Formula	Space group	Theory	Result
CuPd(110) on ScN(001) (rock salt structure)	-	r2SCAN+rVV10	spacing 2.29 Å
YInGeS4	P21	r2SCAN+rVV10	gap slope with pressure -130 meV/GPa; calculated gap slope with log volume 3.54 eV; calculated least direct gap slope with log volume 2.70 eV; hydrostatic bulk modulus 27.2 GPa